{"formula": "Mg7Au2In", "sg": "I4/mmm", "xc": "r2SCAN meta-GGA", "λ at the reflectance dip [nm]": 720, "dip reflectivity R_dip [%]": 61}
{"formula": "MgMn4Si8O22", "sg": "P1", "xc": "HSE06 hybrid DFT", "calculated VBM–CBM gap [eV]": 2.17}
{"formula": "Sc3Pt4Ga4", "sg": "Immm", "xc": "r2SCAN meta-GGA", "DOS(EF) [per eV per atom]": 0.59}
{"formula": "ordered Cs3AuBr0.5Cl1.5", "sg": "C2/m", "xc": "r2SCAN+rVV10", "Br-site Vzz [×10²¹ V/m²]": 0.54, "Br quadrupolar asymmetry parameter ηQ": 0.53, "Br NQCC (absolute value) [MHz]": 4.03, "frequency of the uppermost Br NQR line [MHz]": 2.11}
{"formula": "Ti10Si3Sb3", "sg": "P-62m", "xc": "r2SCAN meta-GGA", "G-modulus [GPa]": 50.8, "Young's modulus [GPa]": 135, "ν": 0.33, "volumetric mass density [g/cm³]": 5.66, "B [GPa]": 129, "universal elastic anisotropy index": 0.79}
{"formula": "Bi2NiMnO6", "sg": "C2/c", "case": "temperature: 300", "xc": "HSE06 hybrid DFT", "four-phonon scattering fraction for heat-carrying phonons at 300 K (BTE, HSE06) [%]": 14.8, "mean free path above which phonons carry half of the heat at 300 K (Boltzmann transport, HSE06) [nm]": 16.1}
{"formula": "Sn2O3(10-1) surface", "sg": "C2/m", "case": "O termination above SnO, from the bulk band edges", "xc": "r2SCAN+rVV10", "surface ionization potential (IP) [eV]": 5.45}
{"formula": "SrYCuS3", "sg": "P21/m", "xc": "r2SCAN meta-GGA", "rms vibrational amplitude of Cu in the a direction at 298 K [Å]": 0.125, "u_rms(Cu) along b at 298 K [Å]": 0.121, "rms displacement of Cu along c at 298 K [Å]": 0.105, "rms vibrational amplitude of S in the a direction at 298 K [Å]": 0.092, "u_rms(S) along b at 298 K [Å]": 0.086, "rms displacement of S along c at 298 K [Å]": 0.088}
{"formula": "Al2Se2S", "sg": "I41md", "xc": "r2SCAN+rVV10", "frequency of the highest phonon mode [cm⁻¹]": 518, "highest longitudinal-optic mode frequency at the Brillouin zone centre [cm⁻¹]": 515, "mean phonon frequency [cm⁻¹]": 231, "TD derived from the average phonon frequency [K]": 444, "widest phononic band gap [cm⁻¹]": 66, "ZPE [meV/atom]": 43.0}
{"formula": "AgGaTe2(101) grown on PbS(111)", "xc": "r2SCAN+rVV10 with HSE06 band edges", "valence band offset of AgGaTe2 with respect to PbS [eV]": 0.0356}
{"formula": "NaLiSr2H6", "sg": "Fm-3m", "xc": "HSE06 hybrid DFT", "calculated VBM–CBM gap [eV]": 2.69}
{"formula": "CaYSe2", "sg": "P4/mmm", "xc": "SevenNet-l3i5 (machine-learned potential)", "volume [Å3/atom]": 24.9}
{"formula": "K2ZrI2Br4", "sg": "C2/m", "xc": "HSE06 hybrid DFT", "calculated VBM–CBM gap [eV]": 3.34}
{"formula": "TiNbPtAl3", "sg": "Amm2", "xc": "DFT-LDA", "remark": "doubtful: it includes the strain energy of another functional's geometry", "formation enthalpy [eV/atom]": -0.65}
{"formula": "BaSrSn4O6", "sg": "Amm2", "xc": "HSE06 hybrid DFT", "electron effective mass m* [m_0]": 0.23}
{"formula": "RuPt(110) surface", "sg": "P4/nmm", "case": "7.6 Å film", "xc": "DFT (PBEsol)", "WF [eV]": 5.37}